Task: estimate the r²SCAN+rVV10 result for amorphous Zr₀.₆₄Y₀.₃₆OxNy (N/(N+O) = 0.2) (remark: a learned potential made the glass).
Answer: density 5.346 g/cm³, Young's modulus 135 GPa, mean coordination of the cations 6.04, mean bond length 2.203 Å and formation energy -3.29 eV/atom

Q: What does SevenNet-0+D3(BJ) (machine-learned potential) give for Hf₄ZnMg₃N₈ [#5]?
A: The transverse speed of sound in a polycrystal is 2.860 km/s and the elastic Debye temperature is 397.0 K.

Task: estimate the r²SCAN+rVV10 result for C₇H₅Cl₆OSb [#11].
Answer: field gradient Vzz (Sb) 12.4 ×10²¹ V/m², field gradient's asymmetry (Sb) 0.01, quadrupole coupling size (Sb) 163 MHz, highest NQR line (Sb) 49.0 MHz, field gradient Vzz (O) -12.2 ×10²¹ V/m² and field gradient's asymmetry (O) 0.70

Task: estimate the r²SCAN+U+rVV10 and PBEsol+U result for FeTlI₃ [#62].
Answer: strongest infrared line 116 cm-1, strongest infrared line's intensity 143 km/mol, total infrared intensity 546 km/mol and highest polar longitudinal frequency 190 cm-1

Task: estimate the r²SCAN with HSE06 band edges result for a missing Nb atom in wolframite NbInO₄ (remark: further charges may be stable).
Answer: transition level above valence band (-1/-4) 2.63 eV, transition level below conduction band (-1/-4) 2.18 eV, transition level above valence band (-4/-5) 2.63 eV and transition level below conduction band (-4/-5) 2.17 eV

Task: estimate the DFT-r2SCAN result for AlMn₄Zr₅ [#47].
Answer: log moment slope with log volume 0.65 and hydrostatic bulk modulus 90.5 GPa

Task: estimate the DFT-r2SCAN result for Au₈Ag₂Cr [#2].
Answer: nearest neighbours (Au–Au) 2.82 Å, nearest neighbours (Cr–Au) 2.85 Å and nearest neighbours (Ag–Au) 2.87 Å

Task: estimate the DFT-r2SCAN result for Ca₃TeO₆ [#148].
Answer: rms displacement along one axis at 0 K (Ca) 0.049 Å, rms displacement along one axis at 0 K (Te) 0.028 Å and rms displacement along one axis at 0 K (O) 0.060 Å

Task: estimate the r²SCAN with HSE06 band edges result for a missing H atom in Na₂Ca₃B₅O₁₈S₂H₂Cl [#15].
Answer: emission width at 300 K (electron capture at charge 0) 0.98 eV

Q: What does r²SCAN+rVV10 give for HgMg₄I₈ [#12]?
A: The energy above hull is 56 meV/atom, the cohesive energy is 2.58 eV/atom, the density is 4.85 g/cm³ and the formation energy with spin-orbit coupling is -1.048 eV/atom.

Q: What does r²SCAN+rVV10 give for LaCuSe2 [P2/m] (at 300 K)?
A: The lattice thermal conductivity is 2.0 W/(m K), the isotopically pure lattice thermal conductivity is 2.0 W/(m K), the lattice thermal conductivity in 100 nm grains is 1.3 W/(m K), the lattice thermal diffusivity is 1.2 mm²/s, the isochoric heat capacity is 1.58 MJ/(m³ K) and the heat capacity weighted anharmonic linewidth percent of frequency is 3.8.

Q: What does DFT-r2SCAN give for Ca2SeF2 [I4/mmm]?
A: The density is 3.746 g/cm³, the mean distance to the nearest neighbour is 2.485 Å, the lattice constant a is 3.787 Å, the lattice constant c is 12.19 Å and the mean distance from the Ca site to its 4 nearest neighbours is 2.310 Å.

Q: What does DFT-r2SCAN give for InMg₂La [#123]?
A: The volume is 27.4 Å³ per atom.

Q: What does r²SCAN+rVV10 give for Sc₂GeTe₄ [#166]?
A: The mass that the first step gives off as Te is 19.0 %.

Q: What does vdW-DF-cx give for AgCs₂SbCl₆ double perovskite [#225]?
A: The energy of formation is -1.45 eV per atom.

Task: estimate the HSE06+D3 result for Ga5As5H5I2BrCl2 [Pmn21].
Answer: volume 22.5 Å³ per atom